{"compound": "orthorhombic MgCrBO4", "space_group": "Pnma, no. 62", "method": "r²SCAN+U", "rms displacement at 298 K (Mg, a) [Å]": 0.062, "rms displacement at 298 K (Mg, b) [Å]": 0.068, "rms displacement at 298 K (Mg, c) [Å]": 0.068, "rms displacement at 298 K (Cr, a) [Å]": 0.058, "rms displacement at 298 K (Cr, b) [Å]": 0.052, "rms displacement at 298 K (Cr, c) [Å]": 0.051}
{"compound": "arsenopyrite-type FeAsTe", "method": "DFT (r2SCAN)", "rms displacement at 298 K (Te, a) [Å]": 0.061, "rms displacement at 298 K (Te, b) [Å]": 0.059, "rms displacement at 298 K (Te, c) [Å]": 0.060}
{"compound": "monoclinic NaLaCoWO6", "space_group": "P2_1, no. 4", "method": "r²SCAN+U", "rms displacement at 298 K (Na, a) [Å]": 0.122, "rms displacement at 298 K (Na, b) [Å]": 0.138, "rms displacement at 298 K (Na, c) [Å]": 0.134, "rms displacement at 298 K (La, a) [Å]": 0.071, "rms displacement at 298 K (La, b) [Å]": 0.074, "rms displacement at 298 K (La, c) [Å]": 0.077}
{"compound": "stannite Cu2HgGeS4", "space_group": "I-42m, no. 121", "method": "DFT (r2SCAN)", "rms displacement at 298 K (Cu, c) [Å]": 0.133, "rms displacement at 298 K (Cu, perpendicular to c) [Å]": 0.128, "rms displacement at 298 K (Hg, c) [Å]": 0.150, "rms displacement at 298 K (Hg, perpendicular to c) [Å]": 0.137, "rms displacement at 298 K (Ge, c) [Å]": 0.088, "rms displacement at 298 K (Ge, perpendicular to c) [Å]": 0.089}
{"compound": "FeSbS", "space_group": "P21/c", "method": "DFT (r2SCAN)", "rms displacement at 298 K (S, a) [Å]": 0.061, "rms displacement at 298 K (S, b) [Å]": 0.060, "rms displacement at 298 K (S, c) [Å]": 0.060}
{"compound": "tetragonal Cr3B2", "space_group": "P4/mbm, no. 127", "method": "DFT (r2SCAN)", "rms displacement at 298 K (Cr, c) [Å]": 0.050, "rms displacement at 298 K (Cr, perpendicular to c) [Å]": 0.051, "rms displacement at 298 K (B, c) [Å]": 0.061, "rms displacement at 298 K (B, perpendicular to c) [Å]": 0.060}
{"compound": "diopside-type CaMgGe2O6", "method": "DFT (r2SCAN)", "rms displacement at 298 K (Ge, a) [Å]": 0.062, "rms displacement at 298 K (Ge, b) [Å]": 0.068, "rms displacement at 298 K (Ge, c) [Å]": 0.066, "rms displacement at 298 K (O, a) [Å]": 0.081, "rms displacement at 298 K (O, b) [Å]": 0.087, "rms displacement at 298 K (O, c) [Å]": 0.083}
{"compound": "orthorhombic BaSrSn", "space_group": "Pnma, no. 62", "method": "DFT (r2SCAN)", "rms displacement at 298 K (Ba, a) [Å]": 0.214, "rms displacement at 298 K (Ba, b) [Å]": 0.129, "rms displacement at 298 K (Ba, c) [Å]": 0.123, "rms displacement at 298 K (Sr, a) [Å]": 0.138, "rms displacement at 298 K (Sr, b) [Å]": 0.189, "rms displacement at 298 K (Sr, c) [Å]": 0.166}